DFT results

crystal & symmetry & theory & remark & result \\
\hline
Th2C2N & C2/m, #12 & r2SCAN & - & magnetic moment 0.00 μB per formula unit \\
Cs4Np3Si4O17 & C2/m & r2SCAN & - & net magnetic moment per formula unit 0.00 μB \\
Zr4Al5 & I4/mmm, #139 & r2SCAN & - & magnetic moment 0.00 μB per formula unit \\
MnNi2O3 & P-3m1, #164 & LDA & other calculations of this phase find no net moment & total magnetic moment 6.60 μB/formula unit \\
Co2Mn5O8 & P21, #4 & r2SCAN+U & - & total spin moment 7.00 μB per formula unit \\
beta-Ga2O3 & - & HSE06+D3 & - & magnetic moment per formula unit 0.00 μB \\
Ag2ZnCl4 & Pmn21, #31 & r2SCAN+rVV10 & - & magnetic moment per formula unit 0.00 μB \\
ScTaO4 & Pc, #7 & r2SCAN & - & magnetic moment 0.00 μB per formula unit \\
Gd2ZnSb4 & I-4m2 & r2SCAN & - & net moment 0.00 μB per formula unit \\
Zr3Cr2C2N3 & I4mm, #107 & LDA & another spin order may be lower & net moment per formula unit 5.06 μB \\
PdTeS & P3m1 & r2SCAN+rVV10 & - & net moment 0.00 μB/formula unit \\
Co5Al7 & Amm2, #38 & GAM & another spin order may be lower & net moment 3.77 μB per formula unit \\